[DFT-PBE] hexagonal Ba₃MgSb₂O₉ in No. 194 (remark: of the electrons alone, at long wavelengths): refr. index = 2.00, Δn = 0.0401
[DFT (r2SCAN)] zinc-blende BeS in F-43m: refr. index = 2.222
[r²SCAN, of the electrons alone, at long wavelengths] monoclinic TlNbO₂F₂ in No. 7: refr. index = 2.042, Δn = 0.254
[r²SCAN+D3] double perovskite La₂MgTiO₆ (remark: of the electrons alone, at long wavelengths): refr. index = 2.20, Δn = 0.0327
[HSEsol] orthorhombic LiGaO₂ in No. 33 (remark: of the electrons alone, at long wavelengths): refr. index = 1.73, Δn = 0.0277 [experimental value: refractive index 1.7589 (single crystal, at 620 nm, middle principal value)]